At the r2SCAN+U level, Cu$_{2}$TlRbO$_{2}$ in P$\bar{4}$m2 shows a cell volume of 490.3 Å³ and a number of atoms in the cell of 24.
At the PBEsol level, Ga7P2As3Sb2 in R3m shows a unit cell volume (hexagonal axes, Z = 3) of 988.1 Å³.
At the PET-OMAD-S (machine-learned potential) level, Al$_{3}$GaAsSb$_{3}$ in R3m shows a volume of the conventional unit cell (hexagonal axes) of 656.6 Å³ and a number of formula units Z of 3.
At the BLYP level, CsOH in Cmc21 shows a volume of the conventional unit cell of 496.7 Å³, a number of formula units Z of 4 and a volume per atom of 41.39 Å³.
According to MS-PBEl, KAg3ZrSe4 in P-43m has a unit cell volume (Z = 1) of 278.0 Å³ and a volume per atom of 30.89 Å³.
At the LDA level, VZr$_{2}$HfS$_{8}$ in P3m1 shows a conventional cell volume of 234.9 Å³ and a number of atoms in the cell of 12.
At the r2SCAN level, YNiPt2 in P63/mmc shows a unit cell volume of 145.0 Å³, a number of atoms in the cell of 8 and a volume per atom of 18.12 Å³.
At the PBE+D3(BJ) level, W$_{2}$SSe$_{3}$ in P3m1 shows a unit cell volume of 115.0 Å³ and a number of formula units Z of 1.
According to MACE-MPA-0 (machine-learned potential), FeMnV$_{2}$ in P4/mmm has a unit cell volume (4 atoms) of 47.13 Å³.
At the PBE level, MoNbO$_{4}$ in I$\bar{4}$m2 shows a unit cell volume of 157.5 Å³ and a number of formula units Z of 2.
At the r2SCAN level, AlMnY in Amm2 shows a unit cell volume of 481.9 Å³ and a number of formula units Z of 8.
At the r2SCAN level, Ni$_{3}$Nb$_{2}$Mg in P4/mmm shows a unit cell volume (6 atoms) of 83.36 Å³.
According to PBE, Sr2LaTaO6 in P4/mmm has a conventional cell volume (Z = 1) of 164.7 Å³.
At the r2SCAN level, Mg2NiAg in P4/mmm shows a unit cell volume of 63.45 Å³ and a number of atoms in the cell of 4.
According to PET-OMat-S (machine-learned potential), GeSi$_{11}$ in C222 has a cell volume V (24 atoms) of 374.9 Å³ and a volume per atom of 15.62 Å³.
According to r2SCAN, Be$_{5}$Ti$_{4}$Si$_{3}$ in P2/m has a volume of the unit cell (12 atoms) of 140.9 Å³.